{"formula": "RbAuO", "sg": "I4/mmm", "xc": "r²SCAN", "dE_g/dP [meV/GPa]": 20.3, "calculated change in band gap per unit volumetric strain [eV]": -0.62, "calculated volume deformation potential of the minimum direct band gap [eV]": -0.93, "incompressibility K [GPa]": 30.7}
{"formula": "Ag3Zn2", "sg": "Immm", "xc": "r²SCAN", "ε2^inter(3 eV)": 6.9, "ε2^inter(5 eV)": 3.4}
{"formula": "F-43m SiC(110) on Pnma LaYO3(001)", "xc": "r²SCAN+rVV10 with HSE06 band edges", "VBO (SiC relative to LaYO3) [eV]": 1.87, "CBO (SiC relative to LaYO3) [eV]": -2.26}
{"formula": "ordered Sc0.5In0.25Al0.25N", "sg": "R-3m", "xc": "r²SCAN", "conduction-band effective mass [m_0]": 0.55}
{"formula": "Hf2VIrO8", "sg": "Cmm2", "xc": "LDA", "remark": "doubtful: it includes the strain energy of another functional's geometry", "ΔEf [eV/atom]": -3.0}
{"formula": "HfZrNiP", "sg": "P21/m", "xc": "r²SCAN", "unscreened Drude ħω_p [eV]": 3.31, "smallest eigenvalue of the unscreened plasma frequency tensor [eV]": 2.12, "lowest plasmon frequency [eV]": 18.71, "total solar absorptance of an opaque surface [%]": 48, "visible transmittance T_vis at a film thickness of 10 nm [%]": 33, "width of the hyperbolic frequency range [eV]": 0.00}
{"formula": "Ba5Bi2OSe", "sg": "P4/mmm", "case": "on the lattice of Ba5Bi2OTe", "xc": "PBEsol+D3(BJ)", "calculated electronic band gap [eV]": 0.5}
{"formula": "AlRhZrO5", "sg": "P-1", "xc": "r²SCAN", "ρ [g/cm³]": 5.37, "signed distance to the hull of all other phases (positive above) [meV/atom]": 146, "cohesive energy (E_coh) [eV/atom]": 6.20}
{"formula": "Ca2CdNSb", "sg": "P4/mmm", "case": "at the lattice parameters of Ca2ZnNSb", "xc": "PET-MAD-S 1.6 (machine-learned potential)", "minimum optical phonon frequency ω_min at the Γ point (imaginary modes negative) [1/cm]": -63.13}
{"formula": "Li2SrNiH6", "sg": "C2/m", "xc": "r²SCAN", "rms displacement of Sr along one axis at 0 K [pm]": 5.0, "rms displacement of Sr along one axis at 300 K [pm]": 13.0}
{"formula": "Bi2Ge2Se5", "sg": "P-3m1", "xc": "r²SCAN", "Eg (r2SCAN, no SOC) [eV]": 0.62}
{"formula": "AuAsO4", "sg": "C2/c", "case": "oxygen vacancy, on the 8f position with (x, y, z) = (0.18, 0.09, 0.78)", "xc": "r²SCAN with HSE06 band edges", "remark": "further charges may be stable", "emission FWHM at 300 K for hole capture in charge state -1 [eV]": 0.49}
{"formula": "interface between LaSi and Si(001), with Te segregation", "xc": "r²SCAN with HSE06 band edges", "remark": "this method failed its lab check", "barrier height ΦBn [eV]": 0.29, "barrier height ΦBp [eV]": 0.83}
{"formula": "CaMg2SbAs", "sg": "P3m1", "xc": "r²SCAN and r²SCAN+rVV10", "remark": "signs depend on the cell's orientation", "ionic part of the EO coefficient r33 [pm/V]": 0.63, "ionic part of the EO coefficient r22 [pm/V]": -0.12, "ionic part of the EO coefficient r51 [pm/V]": 0.16, "ionic part of the EO coefficient r13 [pm/V]": 0.06}
{"formula": "WRh4Zn3", "sg": "P4/mmm", "xc": "r²SCAN", "ωp [eV]": 3.45, "root-mean-square Fermi velocity [×10⁵ m/s]": 4.81, "product of electrical resistivity ρ and carrier mean free path λ [×10⁻¹⁶ Ω m²]": 20.8, "smallest intraband plasma frequency [eV]": 3.24, "max. plasma freq. [eV]": 3.85, "resistivity–mean free path product along the best axis [×10⁻¹⁶ Ω m²]": 16.8}
{"formula": "MgFeSiO4", "sg": "Pnma", "xc": "r²SCAN+U shifted to the HSE06 gap", "RI at 589 nm (along a)": 1.74, "refractive index nb at 589 nm": 1.77, "c-axis refractive index at 589 nm": 1.78}
{"formula": "NaScP2S6", "sg": "Fdd2", "xc": "r²SCAN shifted to the HSE06 gap", "static refractive index n(0)": 2.14, "electronic part of the relative permittivity (εel)": 4.60, "index of refraction n for 589 nm light": 2.24, "Δn (long-wavelength limit)": 0.159, "Δn at 589 nm": 0.186, "νd": 16}
{"formula": "Sc2HfN3", "sg": "P63/mmc", "xc": "r²SCAN", "calculated electronic band gap [eV]": 0.0}
{"formula": "NbWMoSe6", "sg": "P3m1", "xc": "GFN1-xTB (tight binding)", "remark": "doubtful: it relaxed to a cell whose proportions differ from the given one's by over 8%", "DOS near EF (about ±0.2 eV) [states/eV per atom]": 0.533, "G_VRH [GPa]": 28.27, "Young's modulus (Voigt–Reuss–Hill average) [GPa]": 72.45, "stiffness matrix element C11 [GPa]": 134.9, "stiffness matrix element C12 [GPa]": 31.25, "stiffness matrix element C13 [GPa]": 18.95}
{"formula": "Cs2SrI4", "sg": "C2/m", "xc": "HSE06", "calculated Eg^dir [eV]": 4.69, "calculated electronic band gap Eg with SOC included [eV]": 4.23, "calculated minimum direct band gap with spin-orbit coupling [eV]": 4.44}
{"formula": "SrPd2(100) (Fd-3m) covered by Pt(100) (Fm-3m), fit 2", "xc": "r²SCAN+rVV10", "work of separation (WoS) [J m-2]": 3.47, "shortest distance across the interface [angstrom]": 2.73, "contact potential difference Φ(Pt) − Φ(SrPd2) [eV]": 1.99}
{"formula": "Na3HO", "sg": "P21/m", "xc": "r²SCAN", "m*h,b [m_0]": 0.78}
{"formula": "Sr2C3", "sg": "Fdd2", "case": "electron transport", "xc": "HSE06+SOC", "S (300 K, doping 1e+18 cm⁻³) [μV/K]": -641, "S (300 K, doping 1e+19 cm⁻³) [μV/K]": -443, "S (300 K, doping 1e+20 cm⁻³) [μV/K]": -250, "S (300 K, doping 1e+21 cm⁻³) [μV/K]": -80}
{"formula": "Rb2GeS3", "sg": "C2/m", "case": "sulfur vacancy, 4i site, fractional coordinates 0.39, 0, 0.59, growth regime where this defect forms most readily", "xc": "r²SCAN+rVV10 with HSE06 band edges", "remark": "further charges may be stable", "defect formation enthalpy with the Fermi energy at midgap [eV]": 0.72}
{"formula": "Mg2Zr3NiIr2Al", "sg": "Amm2", "case": "193Ir Mössbauer spectrum", "xc": "r²SCAN", "iridium isomer shift referenced to metallic iridium [mm/s]": 2.12}
{"formula": "LaBiCu2O2S2", "sg": "P4mm", "case": "copper vacancy", "xc": "r²SCAN with HSE06 band edges", "(0/-) CTL above the VBM [eV]": 0.02, "(0/-) CTL below the CBM [eV]": 1.40}
{"formula": "Ca2ScRh7P3", "sg": "I-4m2", "xc": "r²SCAN", "ωp [eV]": 3.21, "root-mean-square Fermi velocity [×10⁵ m/s]": 3.58, "product of electrical resistivity ρ and carrier mean free path λ [×10⁻¹⁶ Ω m²]": 18.5, "smallest intraband plasma frequency [eV]": 1.84, "max. plasma freq. [eV]": 3.71, "resistivity–mean free path product along the best axis [×10⁻¹⁶ Ω m²]": 13.9}
{"formula": "LaCoNi2", "sg": "R-3m", "xc": "r²SCAN", "real part of the relative permittivity at 633 nm": -1.4, "dielectric loss factor ε″ at 633 nm wavelength": 22}
{"formula": "K2AgIrCl6", "sg": "P-3m1", "case": "under uniaxial strain of -0.5% in the [1-100] direction", "xc": "MACE-MPA-0 (machine-learned potential)", "ΔE vs. the undeformed cell [meV/atom]": 0.041, "uniaxial normal stress (compression negative) [GPa]": -0.093}
{"formula": "Tb2O(SeO3)2", "sg": "P42/ncm", "xc": "r²SCAN", "conduction-band effective mass [m_0]": 1.40}
{"formula": "La3AlSi2", "sg": "Pnma", "xc": "r²SCAN", "ΔEf [eV/atom]": -0.7}
{"formula": "Ca3Zn4Sn2", "sg": "C2/m", "xc": "r²SCAN", "calculated electronic band gap Eg with SOC included [eV]": 0.00}